Calculated properties

With DFT (r2SCAN), we obtain for CsCl-type TbCd a Tb local moment (4f moments not included) of 0.05 μ_B.